First-principles data

According to r²SCAN+rVV10 with HSE06 band edges, H at an interstitial site in CsAg5Te3 [P42/mnm, No. 136] (defect formation energy minimized over growth conditions) has a formation energy with Fermi level in mid gap of 1.48 eV.